DFT results

According to MACE-MPA-0 (machine-learned potential), SnTiO₄ (space group I4̄m2) has a volume of the conventional unit cell (Z = 2) of 156.4 Å³.